DFT results

Cu2CdSnSeS3 (space group Cm) | r²SCAN with spin–orbit coupling (remark: The undoped crystal's own electrons and holes change the coefficient by 10 μV/K or more up to 10¹⁸ per cm³ at 300 K, up to 10¹⁹ at 600 K and up to 10²⁰ at 900 K, and the second set's often at heavier doping and lower temperature too. Those values, of which some even have their sign reversed, hang on the gap, and on giving electrons and holes the same relaxation time. r2SCAN usually makes a gap too narrow. HSE06 gives these bands a gap of 0.97 eV) | undoped electrical conductivity over relaxation time along the best-conducting direction at 300 K 0.030 ×10¹⁸ per Ω m s | undoped electrical conductivity over relaxation time along the best-conducting direction at 600 K 0.59 ×10¹⁸ per Ω m s | undoped electrical conductivity over relaxation time along the best-conducting direction at 900 K 1.8 ×10¹⁸ per Ω m s | second-largest eigenvalue of the σ/τ tensor at zero doping and 300 K 0.023 ×10¹⁸ per Ω m s | second-largest eigenvalue of the σ/τ tensor at zero doping and 600 K 0.48 ×10¹⁸ per Ω m s | second-largest eigenvalue of the σ/τ tensor at zero doping and 900 K 1.5 ×10¹⁸ per Ω m s
anti-Ruddlesden-Popper Ca4Sb2O | HSE06 with spin–orbit coupling | intrinsic a-axis conductivity normalised by the relaxation time τ at 900 K 0.0012 ×10¹⁸ per Ω m s | undoped conductivity σ along lattice vector c divided by scattering time τ at 900 K 0.00050 ×10¹⁸ per Ω m s
CuGaOS (space group P21/c) | r²SCAN with spin–orbit coupling (remark: The undoped crystal's own electrons and holes change the coefficient by 10 μV/K or more up to 10¹⁹ per cm³ at 600 K and up to 10²⁰ at 900 K, and the second set's often at heavier doping and lower temperature too. Those values, of which some even have their sign reversed, hang on the gap, and on giving electrons and holes the same relaxation time. r2SCAN usually makes a gap too narrow. HSE06 gives these bands a gap of 1.33 eV) | undoped σ/τ along the least conducting axis at 300 K 0.00080 ×10¹⁸ per Ω m s | undoped σ/τ along the least conducting axis at 600 K 0.14 ×10¹⁸ per Ω m s | undoped σ/τ along the least conducting axis at 900 K 0.86 ×10¹⁸ per Ω m s
Pd3Ga7 (space group Im-3m) | HSE06 with spin–orbit coupling | undoped conductivity σ divided by scattering time τ at 300 K 600 ×10¹⁸ per Ω m s | undoped conductivity σ divided by scattering time τ at 600 K 600 ×10¹⁸ per Ω m s | undoped conductivity σ divided by scattering time τ at 900 K 600 ×10¹⁸ per Ω m s